Compound & Symmetry & Method & E above hull [meV per atom] & Cohesive energy [eV per atom] & N(E_F) [per eV per atom] & Unenhanced Sommerfeld coefficient γ [mJ/(mol K²)] & Mass density [g/cm³] & Formation energy with SOC [eV per atom] \\
\hline
monoclinic Al1 Ir1 Ti4 & C2/m & r²SCAN & 59 & 5.43 & 0.64 & 9.12 & 7.16 & -0.523 \\
CsPaOsO6 & Imma & r²SCAN & 40 & 5.92 & 0.56 & 11.79 & 6.90 & -2.359 \\